{"formula": "SrAgGa2Ge", "sg": "Imm2, #44", "xc": "r2SCAN", "reflectance (450 nm) [%]": 57, "reflectance (550 nm) [%]": 57, "reflectance (633 nm) [%]": 52, "reflectance (650 nm) [%]": 51}
{"formula": "Ca3Pd4Ga4", "sg": "I-43m, #217", "xc": "r2SCAN", "reflectance (450 nm) [%]": 50, "reflectance (550 nm) [%]": 49, "reflectance (633 nm) [%]": 72, "reflectance (650 nm) [%]": 74}
{"formula": "Mg6PdIn5", "sg": "Cmmm, #65", "xc": "r2SCAN", "reflectance (450 nm) [%]": 78, "reflectance (550 nm) [%]": 79, "reflectance (633 nm) [%]": 74, "reflectance (650 nm) [%]": 74}
{"formula": "YMgZn4", "sg": "P6/mmm, #191", "xc": "r2SCAN", "reflectance (450 nm) [%]": 56, "reflectance (550 nm) [%]": 48, "reflectance (633 nm) [%]": 51, "reflectance (650 nm) [%]": 55}